DFT results

According to DFT-r2SCAN, La2CdO2 (space group No. 69) has a DOS near E_F (about ±0.4 eV) of 0.527 states/eV per atom.

According to DFT-r2SCAN, SrCu11 (space group No. 141) has a ρλ along the worst axis of 14.8 ×10⁻¹⁶ Ω m².

According to DFT-r2SCAN, Ca3Pd3Ag (space group No. 63) has an absorption cross section per unit volume of a small sphere in water from 400 to 700 nm of 30 μm²/μm³ and an absorption cross section per unit volume of a small sphere in water from 700 to 1350 nm of 7.2 μm²/μm³.

According to r²SCAN+rVV10, Cs10Te4Se (space group No. 87) has a m_e* of 0.34 m0.